Computed values

formula, space group, case, theory, remark, result
NaAg(NO3)2, C2/c, -, r2SCAN, -, energy above the convex hull 10 meV per atom; cohesive energy E_c 3.70 eV per atom; calculated density 3.34 g/cm^3
Hf3PdCoPtAl3, P-6, -, PBEsol, -, ΔE_f -0.80 eV per atom
Cr2S2ClI, Pmm2, -, rev-vdW-DF2, -, calculated density 4.064 g/cm^3; ⟨d_NN⟩ 2.436 Å; lattice parameter along the a axis 3.554 Å; unit-cell edge length b 4.701 Å; c 8.084 Å; mean bond length between the S site and its 4 nearest neighbours 2.388 Å
Ag6ZrF12 (silver zirconium fluoride), R-3, -, r2SCAN, -, mean atomic volume 15.3 Å³/atom
BaCeAs2 (barium cerium arsenide), R-3m, "temperature: 600, bands: hse06, carriers: holes, doping: 19", strained cells' stresses (r2SCAN+rVV10), -, longitudinal elastic constant supplied to AMSET 100 GPa
Cr3CAs, Cmcm, "double counting: fixed, bands: r2scan, kelvin: 600", "r2SCAN+DMFT at 600 K with a fixed double counting, paramagnetic", -, paramagnetic DMFT band gap 0.0 eV; largest PM-state long-lived site magnetic moment along one axis calculated with DMFT 0.75 Bohr magnetons; max. local √⟨m_z²⟩ (DMFT) 2.06 Bohr magnetons
La4PTe2Se, P2/m, -, r2SCAN+rVV10, -, bulk elastic modulus 67 GPa
C14H8I2, C2/c, -, r2SCAN+rVV10, -, energy above the convex hull 190 meV per atom; cohesive energy E_c 5.31 eV per atom; calculated density 2.50 g/cm^3; formation energy with SOC 0.084 eV per atom
CsLi2BS3, Pnma, -, r2SCAN, -, unsigned quadrupole coupling constant (QCC) of Li 0.096 MHz; highest-frequency Li NQR line 0.056 MHz; V_zz(B) 2.40 ×10²¹ V/m²; boron electric field gradient (EFG) asymmetry parameter 0.13; unsigned quadrupole coupling constant (QCC) of B 2.35 MHz; highest-frequency B NQR line 1.18 MHz
Sb(0001) on ZnO(10−10) (wurtzite structure), -, -, r2SCAN+rVV10, this method failed a lab check: a work of adhesion's change between two substrates, "work of interfacial separation per unit area 0.57 J/m²; effective work of adhesion min(W_sep, 2γ_metal) 0.57 J/m²; contact angle θ 24 degrees"
I4/mcm Ir3Si(001) on R-3m Bi2GeTe4(0001), -, -, r2SCAN+rVV10, -, shortest nearest-neighbor distance across the interface 2.64 Å; dipole-induced potential shift at the interface 0.848 eV
C15H16N2O4S, P-1, -, r2SCAN+rVV10, -, mean Bader charge on carbon atoms 0.38 e; mean Bader charge on hydrogen atoms 0.10 e; mean Bader charge on oxygen atoms -1.18 e; mean Bader charge on nitrogen atoms -1.25 e; mean Bader charge on sulfur atoms -0.03 e
Au-Al-Sn compound Au4AlSn, C2/m, -, r2SCAN, -, DOS(E_F) (with SOC) 0.28 per eV per atom
Mg2Cd2ZnTe5 (magnesium cadmium zinc telluride), Cm, -, HSE06, -, calculated bandgap energy 2.34 eV
PbSn2S3 (lead tin sulfide), P-3m1, -0.75% uniaxial strain along [1-100], r2SCAN, -, strain-induced change in total energy 0.298 meV per atom; uniaxial stress σ (positive in tension) -0.475 GPa
In2AlAsSb2, I-4m2, -, r2SCAN+rVV10, -, mean atomic volume 30.5 Å³/atom